Compound & Space group & Theory & Result \\
\hline
BaSrAsBr & R3m, rhombohedral & r2SCAN+D3(BJ)-ATM & cell volume (hexagonal axes) 425.0 Å³; number of atoms in the cell 12; volume per atom 35.42 Å³ \\
CoPt$_2$Pd$_3$ & R32, rhombohedral & HSE06 hybrid DFT & cell volume (hexagonal axes, 18 atoms) 264.8 Å³ \\
wurtzite AlN & P63mc & DFT-LDA & cell volume (4 atoms) 41.08 Å³ \\
ScTe & Fm-3m, cubic & r2SCAN+rVV10 & cell volume 201.2 Å³; number of atoms in the cell 8; volume per atom 25.15 Å³ \\
ilmenite-type NiTiO$_3$ & - & r2SCAN meta-GGA & cell volume (hexagonal axes) 300.8 Å³; number of formula units Z 6 \\
In$_3$P$_2$As & Imm2, orthorhombic & optB88-vdW & cell volume 335.0 Å³; number of atoms in the cell 12 \\
La$_4$BiO$_4$I & Pmmn, orthorhombic & r2SCAN+rVV10 & cell volume (20 atoms) 455.4 Å³ \\
ordered Zn$_{0.4}$Hg$_{0.6}$S$_{0.2}$Se$_{0.8}$ & R3m, rhombohedral & BEEF-vdW & cell volume (hexagonal axes, 30 atoms) 834.5 Å³; volume per atom 27.82 Å³ \\
LiAuIn2Te4 & I-42m & r2SCAN+rVV10 & cell volume (Z = 2) 519.0 Å³ \\
HfTiO4 & I41/a & r2SCAN meta-GGA & cell volume (24 atoms) 254.6 Å³ \\
Ru$_6$Al & R-3, rhombohedral & DFT (PBEsol) & cell volume (hexagonal axes) 291.2 Å³; number of atoms in the cell 21; volume per atom 13.87 Å³ \\
PbSiCSn & Pmm2 & r2SCAN meta-GGA & cell volume 172.9 Å³; number of atoms in the cell 8 \\
AgAu$_4$CuSn$_6$ & R3, rhombohedral & r2SCAN meta-GGA & cell volume (hexagonal axes) 802.8 Å³; number of formula units Z 3; volume per atom 22.30 Å³ \\
B2 W$_{0.5}$Mo$_{0.5}$ & - & DFT (PBE) & cell volume 31.96 Å³; number of atoms in the cell 2 \\
Cu$_3$TaTe$_4$ & P-43m, cubic & r2SCAN+D4 & cell volume 207.4 Å³; number of formula units Z 1; volume per atom 25.92 Å³ \\
inverse Heusler Fe$_2$CoGa & - & r2SCANh & cell volume 191.7 Å³; number of atoms in the cell 16 \\
hcp Ru & P63/mmc & HSE06 hybrid DFT & cell volume 26.38 Å³; number of atoms in the cell 2 \\
Zr$_3$CuN & Cmcm, orthorhombic & HSE06 hybrid DFT & cell volume (Z = 4) 330.6 Å³ \\
TiTaNbN3 & C2/m & DFT (PBEsol) & cell volume 242.7 Å³; number of formula units Z 4 \\
pyrite-type NiAs2 & Pa-3 & SevenNet-0 (machine-learned potential) & cell volume 194.2 Å³; number of formula units Z 4 \\
NbSeS$_4$ & C2/c, monoclinic & rev-vdW-DF2 & cell volume 532.7 Å³; number of formula units Z 4 \\
Ba3SiO5 & I4/mcm & DFT (PBE) & cell volume (36 atoms) 614.2 Å³ \\
HgZn$_3$Se$_4$ & Amm2, orthorhombic & DFT-LDA & cell volume 368.2 Å³; number of formula units Z 2 \\
U3N4S & R-3m & HSE06 hybrid DFT & cell volume (hexagonal axes) 361.4 Å³; number of atoms in the cell 24 \\
GeICl & P4mm, tetragonal & rev-vdW-DF2 & cell volume (3 atoms) 100.1 Å³ \\
Au2O & Pn-3m & r2SCAN+rVV10 & cell volume 103.9 Å³; number of formula units Z 2 \\
Pb2FeNbO6 & Amm2 & r2SCAN+U & cell volume (20 atoms) 263.2 Å³ \\
Y$_2$ZrTe$_5$ & C2/m, monoclinic & r2SCAN+rVV10 & cell volume 549.0 Å³; number of formula units Z 2; volume per atom 34.31 Å³ \\
AlScZr2 & Pmm2 & DFT-LDA & cell volume 79.83 Å³; number of formula units Z 1; volume per atom 19.96 Å³ \\
Y$_2$NiPtC & P4/mmm, tetragonal & r2SCAN meta-GGA & cell volume (Z = 1) 88.30 Å³; volume per atom 17.66 Å³ \\
Ti$_2$AuC & R-3m, rhombohedral & r2SCAN meta-GGA & cell volume (hexagonal axes, 12 atoms) 166.6 Å³ \\
Al$_2$Se$_2$S$_3$ & C2/m, monoclinic & SevenNet-0+D3(BJ) (machine-learned potential) & cell volume 313.8 Å³; number of atoms in the cell 14 \\